r2SCAN+SOC run on Zr3CP (space group Cmcm) finished: conventional cell volume = 333.1 Å³, number of formula units Z = 4
HSE06 run on BaNiGa2 (space group Cmcm, orthorhombic) finished: conventional cell volume = 353.1 Å³, number of atoms in the cell = 16
LDA run on ordered Cd0.5Zn0.5S (space group Pmc2_1, orthorhombic) finished: conventional cell volume = 172.0 Å³, number of atoms in the cell = 8, volume per atom = 21.50 Å³
r2SCAN run on Ni2VSi3 (space group P-4m2, tetragonal) finished: conventional cell volume = 79.26 Å³, number of atoms in the cell = 6
r2SCAN run on LuGeNO2 (space group Imma, orthorhombic) finished: conventional cell volume = 211.2 Å³, number of atoms in the cell = 20, volume per atom = 10.56 Å³
vdW-DF2 run on LaY2LuO6 (space group P3m1, trigonal) finished: conventional cell volume (Z = 1) = 150.5 Å³, volume per atom = 15.05 Å³
r2SCAN+rVV10 run on AlTi14NbN16Br15Cl (space group P4mm) finished: conventional cell volume (48 atoms) = 997.4 Å³
MACE-MPA-0 (machine-learned potential) run on ScAlO3 (space group I4/mcm, tetragonal) finished: conventional cell volume (Z = 4) = 191.4 Å³, volume per atom = 9.571 Å³
r2SCAN run on Sr2HfNiO6 (space group P4/mmm, tetragonal) finished: conventional cell volume = 125.2 Å³, number of formula units Z = 1, volume per atom = 12.52 Å³
BEEF-vdW run on Cu2ZnSnSe4 (space group I-42m) finished: conventional cell volume (16 atoms) = 393.8 Å³, volume per atom = 24.61 Å³
rigid-ion Morse (force field) run on BaSrZrTiO6 (space group Pmm2) (remark: doubtful) finished: conventional cell volume = 134.9 Å³, number of formula units Z = 1
GAM run on Ag2TiN2 (space group P-3m1) finished: conventional cell volume = 67.35 Å³, number of atoms in the cell = 5
r2SCAN+D3(BJ) run on HfZr2S2Se4 (space group Cm, monoclinic) finished: conventional cell volume = 441.5 Å³, number of formula units Z = 2
r2SCAN run on LuMn2P2 (space group I4/mmm, tetragonal) finished: conventional cell volume (Z = 2) = 141.4 Å³
r2SCAN+rVV10 run on Cs2Ba2V3F12 (space group P-3, trigonal) finished: conventional cell volume = 293.7 Å³, number of formula units Z = 1
r2SCAN+D4 run on ordered Cs0.25Rb0.75AsH (space group P1, triclinic) finished: conventional cell volume = 318.1 Å³, number of atoms in the cell = 12
WC run on TaNbAl6 (space group Cmmm) finished: conventional cell volume = 251.0 Å³, number of formula units Z = 2
r2SCAN run on L21 Cu2MnAl finished: conventional cell volume (16 atoms) = 206.1 Å³
PBEsol run on Sc3GaO (space group Pm-3m, cubic) finished: conventional cell volume = 79.59 Å³, number of atoms in the cell = 5
r2SCAN run on MnFe2S4 (space group I-4, tetragonal) finished: conventional cell volume (14 atoms) = 298.1 Å³, volume per atom = 21.29 Å³
PBEsol run on RuCo3Si8 (space group C2/m, monoclinic) finished: conventional cell volume = 313.0 Å³, number of atoms in the cell = 24, volume per atom = 13.04 Å³
HSE06 run on NiAgCu3 (space group R3m, rhombohedral) (remark: doubtful) finished: conventional cell volume (hexagonal axes, Z = 3) = 198.3 Å³
AM05 run on cubic PbTiO3 finished: conventional cell volume (Z = 1) = 60.13 Å³, volume per atom = 12.03 Å³
r2SCAN+rVV10 run on Li3LuI6 (space group P-31m, trigonal) finished: conventional cell volume = 323.4 Å³, number of atoms in the cell = 10